First-principles data

[r2SCAN+rVV10] Nb3Br8 (P-3m1): G = 18.6 GPa, Young's modulus of elasticity = 46.9 GPa, Poisson's ratio σ = 0.26, crystallographic density Dx = 5.37 g/cm^3, inverse volume compressibility = 26.7 GPa, Ranganathan–Ostoja-Starzewski anisotropy index = 4.2; vs expt.: Nb3Br8 (β, R-3m): density 5.404 g/cm³ (X-ray density)
[SCAN+rVV10] Au2Sn (P4/nmm): mean atomic volume = 19.9 Å^3/atom